Simulation summary

Calculations on tetragonal RbNa2CuS2 (I4/mmm, #139) with HSE06 yield a calculated energy gap of 3.13 eV. With AM05, we obtain for Mn substituting for Mo in cubic perovskite BaMoO3 (Pm-3m) (1 in 8) a mean density of states in a window of roughly ±0.4 eV centred on E_F of 0.373 states/eV per atom, a total spin moment per cell of 5.394 μB and a highest spin magnetic moment among all atomic sites of 4.092 μB.